Compound & Symmetry & Method & Remark & Result \\
\hline
NiCo2Si3 & P4/mmm & DFT (LDA) & - & cell volume V 61.68 Å³; number of atoms in the cell 6; volume per atom 10.28 Å³ \\
NaLuBi2O6 (sodium lutetium bismuth oxide) & R3 & r2SCAN+D3(BJ)-ATM & - & cell volume (hexagonal axes) 436.0 Å³; number of atoms in the cell 30; volume per atom 14.53 Å³ \\
InGa2Al & P4/mmm & DFT-HSE06 & doubtful: it relaxed to a cell whose proportions differ from the given one's by over 8% & unit cell volume 79.35 Å³; number of atoms in the cell 4 \\
yttrium orthoniobate (YNbO4) & P2/c & r2SCAN+D3(BJ)-ATM & - & volume of the unit cell 145.6 Å³; number of atoms in the cell 12; volume per atom 12.14 Å³ \\